Calculated properties

Ge2Sn2S2TeSe in Pmm2 by PBE => unit-cell volume (16 atoms) 415.1 Å³
MoYBa₂O₆ in P1̄ by r2SCAN+U => unit-cell volume (Z = 1) 148.8 Å³, volume per atom 14.88 Å³
SnCdSe₂ in P4mm by rVV10 => unit-cell volume (Z = 1) 114.2 Å³
alpha-Sn in Fd-3m by PBE => unit-cell volume 294.4 Å³, number of atoms in the cell 8, volume per atom 36.80 Å³
TiHfB₂ in P2₁/m by LDA => unit-cell volume 90.74 Å³, number of formula units Z 2
BiTl in P6̄m2 by r2SCAN+rVV10 => unit-cell volume 188.6 Å³, number of formula units Z 3
CuZrLa in Cmcm by MACE-MPA-0 (machine-learned potential) => unit-cell volume 285.6 Å³, number of formula units Z 4
BeCu₂SiSe₂S₂ in C2 by HSE06 => unit-cell volume (16 atoms) 292.3 Å³
Hg₃Mg₄Se₃Te₄ in R3m by r2SCAN => unit-cell volume (hexagonal axes) 1315 Å³, number of atoms in the cell 42, volume per atom 31.30 Å³
Ag₂BC₂ in I4/mmm by optB88-vdW => unit-cell volume (Z = 2) 130.2 Å³, volume per atom 13.02 Å³
Bi₃FeHf₅ in P6₃/mcm by PBE => unit-cell volume 396.0 Å³, number of formula units Z 2
AgCrO₅S in C2/c by r2SCAN+U => unit-cell volume 373.4 Å³, number of atoms in the cell 32
CaO₃ in Aea2 by HSE06 => unit-cell volume 195.7 Å³, number of atoms in the cell 16
Ti2ZnN in P63/mmc by AM05 => unit-cell volume (8 atoms) 102.3 Å³
Ga₅AlCu₂La₂ in Amm2 by r2SCAN+D3(BJ)-ATM+SOC => unit-cell volume 378.0 Å³, number of formula units Z 2
Ti₂SrO₂ in R3̄m by r2SCAN => unit-cell volume (hexagonal axes, Z = 3) 202.1 Å³, volume per atom 13.47 Å³